Calculated properties

Al2Ga2InN6Sc (Cm) by DFT (r2SCAN) => cell volume (Z = 2) 293.5 Å³
CdPbSSe (R3m) by WC => unit cell volume (hexagonal axes) 366.7 Å³, number of formula units Z 3
BiO6ScSr2 (R-3) by DFT (r2SCAN) => volume of the conventional unit cell (hexagonal axes) 414.9 Å³, number of atoms in the cell 30
Pt3PdSi4 (Pm) by PET-OMat-S (machine-learned potential) => unit cell volume 122.1 Å³, number of atoms in the cell 8
SeTe3Zn4 (R3m) by DFT (PBEsol) => unit cell volume (hexagonal axes) 636.0 Å³, number of atoms in the cell 24, volume per atom 26.50 Å³
Cs4Ag3NpBr12 (Im-3m) by r²SCAN+U => conventional cell volume (Z = 2) 1393 Å³
L10 PdPt (P4/mmm) by revTPSS => cell volume V 29.51 Å³, number of atoms in the cell 2
C4Hf2SnTi (P3m1) by DFT (r2SCAN) => unit-cell volume (Z = 1) 121.1 Å³
O5TiW (I4mm) by DFT (PBEsol) => unit-cell volume 242.6 Å³, number of atoms in the cell 14
BiCsS2 (R3m) by DFT (PBEsol) => cell volume V (hexagonal axes) 355.9 Å³, number of atoms in the cell 12, volume per atom 29.65 Å³
Ba2O3Zn (P-3m1) by DFT (PBEsol) => unit cell volume 98.24 Å³, number of atoms in the cell 6
CuRu2Y4Zn (R-3m) by DFT (r2SCAN) => cell volume (hexagonal axes, Z = 3) 490.8 Å³
Hf (P4_132) by DFT (r2SCAN) => volume of the conventional unit cell (20 atoms) 450.0 Å³
β-AlNi by DFT (PBEsol) => unit cell volume (2 atoms) 23.43 Å³
Ag8Cu7InAl16S32 (Cm) by r²SCANh => unit cell volume 2564 Å³, number of formula units Z 2
TiFeSb (F-43m) by DFT (r2SCAN) => unit cell volume (Z = 4) 215.8 Å³
O3SZn4 (I-42m) by DFT (r2SCAN) => conventional cell volume 215.4 Å³, number of atoms in the cell 16
CrGe2S2Se (Immm) by DFT (LDA) => cell volume V (Z = 2) 216.3 Å³
GeO8Sn3 (R-3) by PET-OMat-S (machine-learned potential) => unit cell volume (hexagonal axes) 392.1 Å³, number of formula units Z 3
Al2AsGa2P2Sb (Cmm2) by DFT (PBEsol) => unit cell volume 366.0 Å³, number of atoms in the cell 16
CaMg3O4 (P6_3/mmc) by DFT (r2SCAN) => cell volume V (16 atoms) 165.0 Å³
hcp La (P63/mmc) by BLYP => unit-cell volume 80.75 Å³, number of atoms in the cell 2, volume per atom 40.38 Å³
HfO4Th (I4_1/a) by DFT (r2SCAN) => unit-cell volume (Z = 4) 322.8 Å³
S3Sb4Se3 (P2/m) by DFT (LDA) => unit cell volume 250.1 Å³, number of formula units Z 1
Ge3V2Zr3 (P6_3/mcm) by DFT (r2SCAN) => unit cell volume (16 atoms) 279.7 Å³
Nb4VC2N3 (P-6m2) by DFT (PBEsol) => cell volume 104.7 Å³, number of formula units Z 1, volume per atom 10.47 Å³
AsCo2KSb (I4mm) by DFT (PBEsol) => unit cell volume (10 atoms) 205.1 Å³, volume per atom 20.51 Å³
Ag4CaP2 (Cmmm) by DFT (r2SCAN) => cell volume 257.3 Å³, number of atoms in the cell 14
Heusler Fe2SnV by BEEF-vdW => unit cell volume 221.8 Å³, number of atoms in the cell 16
Cl2HNa (Pnnm) by DFT (r2SCAN) => unit cell volume 165.7 Å³, number of formula units Z 2
Al7Ca2 (R-3m) by DFT (r2SCAN) => unit-cell volume (hexagonal axes) 1088 Å³, number of formula units Z 6
Na2P2Th (P-3m1) by DFT (r2SCAN) => volume of the conventional unit cell (5 atoms) 122.9 Å³